Simulation summary

| compound | symmetry | system | method | remark | result | experimental value |
|---|---|---|---|---|---|---|
| HgAg₂GeTe₄(112) surface | #82 | outermost layer 3 Te, subsurface Ag₂HgGe, from the bulk band edges | r²SCAN+rVV10 | - | conduction band minimum below the vacuum level 5.13 eV | - |
| MnScCsBr₆ | #149 | - | PET-OMat-S (machine-learned potential) | - | C44 4.43 GPa; Poisson's ratio (Hill) 0.313; polycrystalline longitudinal elastic wave velocity v_l 2.417 km/s; S-wave velocity of the polycrystalline material 1.261 km/s; Debye temperature Θ_D from the average sound velocity 124.1 K | - |
| Cd₅S₄Se | #160 | under 2 GPa pressure | GGA-PBEsol | - | lowest zone-center optical phonon frequency (negative if imaginary) 24.10 1/cm | - |
| Rh₂Y₄N | #227 | - | r²SCAN | - | enthalpy of formation -0.99 eV per atom | - |
| AlGa₂N₃(100) surface | #44 | - | r²SCAN | - | surface energy σ 2.20 J/m^2 | - |
| β-mercury(II) sulfide | - | - | RPA@r²SCAN | - | enthalpy of formation -0.23 eV per atom | formation enthalpy -53.6 kJ/mol (metacinnabar, 298.15 K) |
| UIn3 | Pm-3m | - | MACE-MPA-0 (machine-learned potential) | not the ground state | polycrystalline longitudinal elastic wave velocity v_l 3.553 km/s; S-wave velocity of the polycrystalline material 2.087 km/s; Debye temperature Θ_D from the average sound velocity 235.3 K | Debye temperature 174 K (AuCu3 type, powder, 0 K, calorimetric, approximate, not corrected for antiferromagnetic contribution, low-temperature specific heat) |
| In₃Sr₄Si | #25 | - | r²SCAN | - | G-modulus 21.6 GPa; Young's modulus E 53.0 GPa; transverse contraction ratio 0.23; ρ 4.41 g/cm³; inverse volume compressibility 32.5 GPa; universal anisotropy index A^U 0.49 | - |
| InMnTa₆ | #200 | - | r²SCAN | - | electronic density of states at the Fermi level N(E_F) 0.62 per eV per atom | - |
| Y₂CSe | #160 | - | evGW0@PBEsol | - | calculated electronic band gap 0.80 eV | - |
| L12 GaFe₃ | - | - | vdW-DF2 | without LO-TO splitting | highest optical phonon frequency at Γ 258 1/cm | - |
| TiSc₄O₈ | #38 | - | r²SCAN | - | ρ 3.56 g/cm³; decomposition energy ΔE_d (compound minus competing phases) 21 meV/atom; atomization energy per atom 7.05 eV per atom | - |